First-principles data

When CrMn5O12 (C2/m) is calculated with r²SCAN+U+rVV10, the other spins edge below the valence band top is 0.52 eV and the other spins edge above the conduction band bottom is 1.59 eV. We ran DFT-HSE06 on FeCaKBr5 (C2/c) and found that its calculated least direct gap is 3.64 eV. When Lu4Sn3GeO14 (R-3m) is calculated with DFT-r2SCAN, the hole mass (harmonic mean over directions) is 1.138 m_e. When AlLi2BSe4 (I-4) is calculated with PET-MAD-S 1.6 (machine-learned potential), the lowest optical phonon at the zone centre (negative if imaginary) is 81.93 cm⁻¹. We ran DFT-r2SCAN on Y5Ge6 (Cmmm) and found that its energy of formation is -0.9 eV per atom. We ran r²SCAN+rVV10 on La2BaS4 (Cmcm) and found that its bulk modulus is 58 GPa. We ran r²SCAN with spin–orbit coupling on BiCdSrH (P4/nmm) and found that its valence spin splitting is 0.00 meV, its valence spin splitting coefficient α is 0.00 eV Å, its conduction spin splitting is 0.00 meV and its conduction spin splitting coefficient α is 0.00 eV Å. We ran r²SCAN with HSE06 band edges on a silicon-for-nitrogen substitution in BeLiN (P21/c) and found that its transition level above valence band (0/-1) is 2.54 eV and its transition level below conduction band (0/-1) is 1.36 eV. We ran DFT-r2SCAN on NbLi2S3 (P-1) and found that its energy above hull is 44 meV/atom, its cohesive energy is 4.44 eV/atom and its density is 3.33 g/cm³. When skutterudite Ru4LaAs12 is calculated with DFT-r2SCAN, the bulk modulus is 137 GPa. When AgCa5O6 (C2/m) is calculated with DFT-r2SCAN, the bulk over shear modulus is 1.80, the longitudinal sound speed is 6.96 km/s, the transverse sound speed is 3.93 km/s, the mean sound speed is 4.37 km/s, the Debye temperature is 545 K and the minimum lattice thermal conductivity is 1.4 W/(m K). When RuCrP2 (Cmc21) is calculated with DFT-r2SCAN, the nearest neighbours (Cr–P) is 2.28 Å and the nearest neighbours (Ru–P) is 2.36 Å.